[DFT-PBEsol] cubic MgYIr₄ in F4̄3m (remark: without LO-TO splitting): maximum zone-center phonon frequency (no LO-TO splitting) = 250 cm⁻¹
[DFT-r2SCAN] monoclinic K₄Nb₂O₇ in C2/m, (201̄) surface plane (remark: may be polar): surface energy = 0.5 J m-2
[DFT-HSE06] hexagonal Ba₅(PO₄)₃Br (barium bromophosphate) in P6₃/m: calculated band-gap energy = 6.7 eV
[DFT-r2SCAN] monoclinic Co₅IrPd₆ in Cm, far configuration: electronic density of states near the Fermi level (within about 0.4 eV) = 0.811 states/eV per atom, spin polarisation near the Fermi level = -55.73 %, net magnetic moment of the simulation cell (spin only) = 26.36 μ_B, largest local spin magnetic moment μ_spin = 2.222 μ_B, binding energy E_b of the defect pair (negative for attraction) = 0.224 eV
[DFT-r2SCAN] rhombohedral Ba₃SrZn₂W₂O₁₂ in R3m: static dielectric constant = 36
[DFT-r2SCAN] monoclinic LaZrF₇ in P2₁: mean La on-site force constant = 228 N/m, mean Zr on-site force constant = 471 N/m, mean F on-site force constant = 104 N/m
[DFT-r2SCAN] MgHg4STe4 in I-4m2, at 6 GPa: volume = 30 A^3/atom
[r²SCAN with HSE06 band edges] monoclinic zirconium dioxide, Sm substitutional on Zr, at the allowed chemical potentials that minimize its formation energy: ΔH_f (E_F = E_VBM + E_g/2) = 0.40 eV